Simulation summary

| Formula | Space group | System | Method | Frequency below which heat is carried in 100 nm grains (50%) [cm-1] | Frequency below which heat is carried in 100 nm grains (90%) [cm-1] |
|---|---|---|---|---|---|
| Sr2CaTe3 | Immm | at 300 K | r²SCAN+rVV10 | 64 | 99 |